DFT results

crystal	space group	theory	remark	result
trigonal SnB2O3F2	P31m	r²SCAN+rVV10	-	density 4.60 g/cm³; signed distance to the hull of all other phases (positive above) -32 meV per atom; energy of cohesion 5.87 eV/atom
orthorhombic Zn2GaO2N	Cmc2_1	r²SCAN	-	density 5.81 g/cm³; signed distance to the hull of all other phases (positive above) 18 meV per atom; energy of cohesion 3.98 eV/atom
Pb2SnCl6	R-3m	r²SCAN+rVV10	-	density 4.582 g/cm³; average nearest-neighbor distance 2.894 Å; cell parameter a 4.340 Å; unit-cell parameter c 49.70 Å; mean bond length between the Cl site and its 3 nearest neighbours 2.895 Å
amorphous Co78Nb15B7	-	r²SCAN	a learned potential made the glass	density 8.73 g/cm³
triclinic Sc4MgSi2	P-1	r²SCAN	-	density 3.00 g/cm³; signed distance to the hull of all other phases (positive above) 28 meV per atom; energy of cohesion 4.48 eV/atom; DOS at EF 0.61 per eV per atom
monoclinic RhGa15Ge4Sb8Te4	Cm	r²SCANh	-	density 5.58 g/cm³; signed distance to the hull of all other phases (positive above) 91 meV per atom